First-principles data

crystal, symmetry, system, method, remark, result
LaIrSb2, "Cmmm, #65", -, r2SCAN+rVV10, -, colour CIELAB (L*) 74; colour CIELAB (a*) 0.00; colour CIELAB (b*) 2; colour CIELAB (C*) 2
CsMnInCl4, "P21/m, #11", -, r2SCAN+U+rVV10, -, magnetic moment 0.00 μB/atom
Ba2Ca2BiPO, "I4mm, #107", at 300 K, r2SCAN+rVV10, -, lattice thermal conductivity 2.8 W/(m K); isotopically pure lattice thermal conductivity 2.8 W/(m K); lattice thermal conductivity in 100 nm grains 1.8 W/(m K); lattice thermal diffusivity 2.0 mm²/s; isochoric heat capacity 1.38 MJ/(m³ K); heat capacity weighted anharmonic linewidth percent of frequency 2.4
C12H17ClFNO, "P21, #4", -, hybrid DFT (HSE06), -, theoretical band gap 5.20 eV
MgNb2B6, "P6/mmm, #191", -, DFT (r2SCAN), -, bulk modulus 250 GPa
cubic TiW(111) [bcc (111)] contact on trigonal CaZn2P2(0001), -, -, r2SCAN+rVV10 with HSE06 band edges, this method failed a lab check: a barrier's change between two metals on one substrate, electron barrier 1.00 eV; hole barrier 0.496 eV
InGaVF6, "P312, #149", at 300 K, r2SCAN+U, -, cubic forces at classical thermal displacements percent of harmonic 21; four phonon percent of heat carrying phonons scattering 31; tunnelling percent of conductivity 23
PuSbI6, "C2, #5", -, r2SCAN+rVV10, -, electron effective mass 34.00 m_e
LaNiCuGa2, P4/nmm, -, DFT (r2SCAN), -, permittivity at 633 nm (ε1) -6.3; permittivity at 633 nm (ε2) 16
Hg4InBr, P-1, -, DFT (r2SCAN), -, colour CIELAB (L*) 77; colour CIELAB (a*) 1; colour CIELAB (b*) -1; colour CIELAB (C*) 2
SrPtGa, "Pnma, #62", -, DFT (r2SCAN), -, mean Bader charge (Sr) 1.35 e; mean Bader charge (Pt) -1.51 e; mean Bader charge (Ga) 0.17 e
Mg6AgIn, "P-6m2, #187", -, DFT (r2SCAN), -, mean Bader charge (Mg) 1.26 e; mean Bader charge (Ag) -3.95 e; mean Bader charge (In) -3.60 e
Ba2CuWO6, "I4/mmm, #139", -, r2SCAN+U, -, density 7.61 g/cm³; energy above competing phases 4 meV/atom
Ba6Ni3Sc2IrO18, "P3m1, #156", -, r2SCAN+U, -, density 6.57 g/cm³; energy above competing phases 44 meV/atom
cubic boron phosphide (111)B/hexagonal molybdenum disulfide (0001) heterointerface, -, -, r2SCAN+rVV10 with HSE06 band edges, -, valence offset (film less substrate) 0.59 eV; conduction offset (film less substrate) 1.10 eV
ScAuSi, "P-6m2, #187", holes, r2SCAN + SOC, "The undoped crystal's own electrons and holes change the coefficient by 10 μV/K or more up to 10²⁰ per cm³ at 300 K, up to 10²⁰ at 600 K and up to 10²⁰ at 900 K, and the second set's often at heavier doping and lower temperature too. Those values, of which some even have their sign reversed, hang on the overlap, and on giving electrons and holes the same relaxation time. r2SCAN can close a real gap. HSE06 gives these bands no gap", Seebeck coefficient at 600 K (doping 1e+18 per cm³) 0 μV/K; Seebeck coefficient at 600 K (doping 1e+19 per cm³) 1 μV/K; Seebeck coefficient at 600 K (doping 1e+20 per cm³) 5 μV/K; Seebeck coefficient at 600 K (doping 1e+21 per cm³) 14 μV/K
AgNi3Fe2O4(BO3)2, P2/m, -, r2SCAN+U, -, volume 9.9 Å³/atom
MnSbSe2Br, "Pnma, #62", -, r2SCAN+rVV10, -, nearest neighbours (Sb–Se) 2.61 Å; nearest neighbours (Mn–Br) 2.62 Å; nearest neighbours (Mn–Se) 2.65 Å
NaHg6Tl, "P4/mmm, #123", -, DFT (r2SCAN), -, colour CIELAB (L*) 77; colour CIELAB (a*) -2; colour CIELAB (b*) -11; colour CIELAB (C*) 11
Ti3Rh3Ge2Si, "P-62m, #189", -, DFT (r2SCAN), "metallic, and in good metals electrons carry most of the heat", bulk over shear modulus 2.43; longitudinal sound speed 6.22 km/s; transverse sound speed 3.21 km/s; mean sound speed 3.59 km/s; Debye temperature 436 K; minimum lattice thermal conductivity 1.2 W/(m K)
CaY6Te8, "Fm-3m, #225", -, r2SCAN+rVV10, -, formation energy -1.66 eV/atom
Sb(N3)3, R-3, -, "the study of doping limits (r2SCAN+rVV10, against HSE06's band edges)", -, p-type doping limit above the valence-band top 2.91 eV
Sc3Cu4Zn2, "C2/m, #12", -, DFT (r2SCAN), -, width of hyperbolic range 0.00 eV; mean interband ε2 from 800 to 2500 nm 41
Ru7Pd, "Im-3m, #229", -, hybrid DFT (HSE06), without LO-TO splitting, highest zone-center phonon 246 cm-1
Ba2MgAsP, "Cmc21, #36", electrons, r2SCAN + SOC, -, Seebeck coefficient at 900 K (doping 1e+18 per cm³) -580 μV/K; Seebeck coefficient at 900 K (doping 1e+19 per cm³) -384 μV/K; Seebeck coefficient at 900 K (doping 1e+20 per cm³) -205 μV/K; Seebeck coefficient at 900 K (doping 1e+21 per cm³) -96 μV/K
MgHgSe2, "Pmn21, #31", -, HSE06 + SOC, -, undoped conductivity over relaxation time (900 K) 0.0016 ×10¹⁸ per Ω m s
HfVMn4, R3m, -, DFT (r2SCAN), -, density 8.37 g/cm³
LiDyZrS4, "Imma, #74", -, hybrid DFT (HSE06), 4f levels left out, theoretical least direct gap 2.01 eV
Zr3SiC, "Pm-3m, #221", -, hybrid DFT (HSE06), doubtful: it includes the strain energy of another functional's geometry, formation energy -0.52 eV/atom
K2OsI2Cl4, "C2/m, #12", -, r2SCAN+rVV10, -, distance to the next valence band of its spin 0.33 eV
Cs2SrTiCl6, "Fm-3m, #225", -, hybrid DFT (HSE06), -, theoretical band gap 2.67 eV
ScIn3O6, "R3, #146", -, hybrid DFT (HSE06), -, theoretical least direct gap 3.85 eV